Calculated properties

When BiSc2Y2Sb (space group I4mm) is calculated with r2SCAN+rVV10, the average Bader volume of Y is 19.1 Å^3, the average Bader volume of Sc is 17.5 Å^3, the average Bader volume of Bi is 42.8 Å^3 and the average Bader volume of Sb is 41.5 Å^3. We ran r2SCAN+rVV10 on CsNaCdSe2 (space group I-4m2) and found that its energy above hull (E_hull) is 0.0 meV atom⁻¹, its cohesive energy Ec is 2.89 eV per atom and its calculated density is 4.72 g cm⁻³. When ZnPt2Pd9 (space group P4/mmm) is calculated with r2SCAN, the DOS at the Fermi level is 1.24 per eV per atom. We ran HSE06 on Ce6N5 (space group C2/m) and found that its computed energy band gap is 0.00 eV. When Ga_Be in wurtzite BeSe is calculated with r2SCAN with HSE06 band edges, the unpaired-spin count for q = +1 is 0.00, the unpaired-spin count for q = 0 is 1 and the unpaired-spin count for q = -1 is 0.00. We ran r2SCAN+rVV10 on Pu2AcK3S6 (space group C2/m) and found that its energy above hull (E_hull) is 9 meV atom⁻¹, its cohesive energy Ec is 4.74 eV per atom, its calculated density is 5.04 g cm⁻³ and its E_form (SOC) is -2.023 eV per atom. We ran PBEsol on Au3Cu3Pt2 (space group Pm) (Pm order with 43% unlike pairs) and found that its E_f is -0.01 eV per atom. When hexagonal LaGa2 (10-12) grown on cubic PbSe (100) is calculated with r2SCAN+rVV10 (remark: this method failed a lab check: work of separation), the work of separation is 1.59 J/m^2. When a (20-1) slab of Ti2SrO5 (space group C2) (terminated by a half-occupied layer of Sr, with O beneath) is calculated with r2SCAN, the averaged surface energy E_surf is 1.01 J/m^2 and the average isotropic surface stress (positive = tensile) is 1.8 N/m. When LaMgZnGa2 (space group I-4m2) is calculated with r2SCAN, the average imaginary part of the interband relative permittivity (800–2500 nm) is 35. We ran r2SCAN on RuLa5 (space group C2/m) and found that its plasma energy ħω_p is 2.46 eV, its Fermi-surface rms average of vF is 3.27 ×10⁵ m/s, its λ × ρ0 is 28.4 ×10⁻¹⁶ Ω m², its lowest Drude plasma frequency is 1.84 eV, its max. plasma freq. is 2.82 eV and its ρλ product along the best axis is 22.4 ×10⁻¹⁶ Ω m². When TaVSiC3 (space group P3m1) (-1% uniaxial strain along [1-100]) is calculated with CHGNet 0.3.0 (machine-learned potential), the strain energy is 0.413 meV atom⁻¹ and the uniaxial stress σ (positive in tension) is -1.209 GPa. We ran r2SCAN+rVV10 with HSE06 band edges on tetragonal Ba4As2O (101)/orthorhombic LiC (101), fit 3 and found that its VBO (film − the substrate) is 3.96 eV and its CBO (film − the substrate) is 0.448 eV. We ran r2SCAN+rVV10 on C16H24CdN8O8 (space group P-1) and found that its energy above hull (E_hull) is 132 meV atom⁻¹, its cohesive energy Ec is 4.68 eV per atom and its calculated density is 1.82 g cm⁻³. We ran vdW-DF-C09 on tetragonal TiBaO3 (space group P4mm) (-2.4% uniaxial strain along [110]) and found that its strain energy is 7.057 meV atom⁻¹ and its uniaxial stress σ (positive in tension) is -7.325 GPa. When the β-Al0.25Ga1.75O3/β-Al0.75Ga1.25O3 heterojunction, (−201) orientation, at the in-plane lattice constant of β-Al0.5In0.25Ga1.25O3 is calculated with a dielectric-dependent hybrid + spin-orbit coupling, the CBO (second layer − the first layer) is 0.398 eV, the computed band gap Eg of the first layer is 5.140 eV and the computed band gap Eg of the second layer is 5.618 eV.